tetragonal Ag1 Cu1 Y3 Zn1 [I4/mmm] by DFT-HSE06 -> volume of the conventional unit cell 550.6 Å³, number of atoms in the cell 24
orthorhombic Al2 As1 Ga2 N3 [Pmm2] by DFT-r2SCAN -> unit cell volume (Z = 1) 106.0 Å³, volume per atom 13.25 Å³